Simulation summary

As<sub>2</sub>CrHf (No. 164) by DFT-r2SCAN → shortest Cr–As bond length 2.57 Å, shortest Hf–As bond length 2.72 Å